DFT results

At the PBEsol+U level, MgVO2 (space group R-3m) (remark: without LO-TO splitting) shows a highest-frequency Γ mode without LO–TO splitting of 552 cm⁻¹.